First-principles data

compound & symmetry & functional & result \\
\hline
LaCuO3 & R-3c & PBEsol & unit cell volume (hexagonal axes) 338.8 Å³; number of formula units Z 6 \\
LuPdGa2 & Cmcm & PBEsol & unit-cell volume 276.8 Å³; number of atoms in the cell 16; volume per atom 17.30 Å³ \\
NaBa$_{2}$O$_{2}$Br & Imm2 & r2SCAN+rVV10 & cell volume 295.3 Å³; number of atoms in the cell 12; volume per atom 24.61 Å³ \\
Hf$_{3}$Ir$_{2}$RhAl$_{3}$ intermetallic & P$\bar{6}$2m & r2SCAN+rVV10 & cell volume V (9 atoms) 151.0 Å³ \\
ZnGeSi2N4 & I-4 & PBEsol & cell volume 179.0 Å³; number of atoms in the cell 16 \\
CaLa$_{2}$Au$_{6}$ intermetallic & P6/mmm & PBEsol & unit cell volume 205.4 Å³; number of formula units Z 1 \\
SrCa3Au2O4Cl2 & Pm & r2SCAN & volume of the unit cell 236.1 Å³; number of formula units Z 1 \\
scandium nickel antimonide ScNi$_{4}$Sb & F$\bar{4}$3m & PBEsol & unit cell volume 316.6 Å³; number of atoms in the cell 24; volume per atom 13.19 Å³ \\